Q: What does r2SCAN+rVV10 give for monoclinic Cs₆GaSb₃ (P2₁/m)?
A: The conventional cell volume (Z = 2) is 865.8 Å³.

Task: estimate the r2SCAN+rVV10 result for trigonal Al₃B₃N₅P (P3m1).
Answer: conventional cell volume (Z = 1) 113.5 Å³

Task: estimate the r²SCAN result for Na3Ni2SbO6 (C2/m).
Answer: conventional cell volume (24 atoms) 258.5 Å³

Task: estimate the r2SCAN+rVV10 result for tetragonal YNi₄Sn₆ (I4̄2m).
Answer: conventional cell volume 420.6 Å³, number of atoms in the cell 22 and volume per atom 19.12 Å³

Q: What does HSE06 give for L10 PtCd?
A: The conventional cell volume (2 atoms) is 34.11 Å³.

Task: estimate the r²SCAN result for Nb6PtIn (Pm-3).
Answer: conventional cell volume 143.4 Å³ and number of atoms in the cell 8

Task: estimate the AM05 result for cubic CaB₆ (Pm3̄m).
Answer: conventional cell volume (Z = 1) 70.35 Å³ and volume per atom 10.05 Å³

Task: estimate the PET-OMAD-S (machine-learned potential) result for rhombohedral Hf₃ZrSe₄H₈ (R3m).
Answer: conventional cell volume (hexagonal axes) 559.8 Å³ and number of formula units Z 3

Q: What does LDA give for orthorhombic Ga₃PAs₂ (Imm2)?
A: The conventional cell volume (Z = 2) is 256.0 Å³.

Task: estimate the PBE result for orthorhombic ordered Hf₀.₅Zr₀.₂₅Ti₀.₂₅O₂ (Pmm2).
Answer: conventional cell volume (12 atoms) 240.7 Å³ and volume per atom 20.06 Å³

Task: estimate the r²SCAN result for monoclinic Mn₄AlSnGe (C2/m).
Answer: conventional cell volume (28 atoms) 460.9 Å³

Q: What does PBEsol give for triclinic AlBiV₂O₈ (P1̄)?
A: The conventional cell volume is 269.0 Å³ and the number of atoms in the cell is 24.

Task: estimate the r2SCAN+D3(BJ) result for monoclinic TaSnS₃Se (Pm).
Answer: conventional cell volume 137.7 Å³ and number of atoms in the cell 6

Task: estimate the r²SCAN result for Sc11Pd4Zn9 (Cmmm).
Answer: conventional cell volume 876.0 Å³ and number of formula units Z 2

Task: estimate the r²SCAN result for rhombohedral Li₆NbTe₄I₃ (R3).
Answer: conventional cell volume (hexagonal axes) 1369 Å³ and number of formula units Z 3

Q: What does r²SCAN give for orthorhombic Dy₂Au₃Ga₅ (Cmc2₁)?
A: The conventional cell volume is 756.0 Å³, the number of atoms in the cell is 40 and the volume per atom is 18.90 Å³.

Task: estimate the r2SCAN+rVV10 result for monoclinic Na₃NbSe₄ (C2).
Answer: conventional cell volume 774.7 Å³ and number of atoms in the cell 32

Q: What does r²SCAN give for orthorhombic Si₂CN₄ (Aea2)?
A: The conventional cell volume (Z = 4) is 368.9 Å³.

Q: What does LDA give for trigonal Te?
A: The conventional cell volume (3 atoms) is 92.95 Å³.

Q: What does r²SCAN give for La2AlWN5 (P-1)?
A: The conventional cell volume is 1115 Å³ and the number of formula units Z is 8.

Q: What does r²SCAN give for pyrite-type PtAs₂?
A: The conventional cell volume (12 atoms) is 217.0 Å³.

Q: What does r²SCAN give for C15 GdFe₂?
A: The conventional cell volume (24 atoms) is 402.5 Å³.

Q: What does PBEsol give for cubic MgRh₂Al (Fm3̄m)?
A: The conventional cell volume is 219.3 Å³ and the number of atoms in the cell is 16.

Q: What does r²SCAN give for orthorhombic Sr₄Ca₃Sn₃N₂ (Cmmm)?
A: The conventional cell volume (24 atoms) is 645.4 Å³.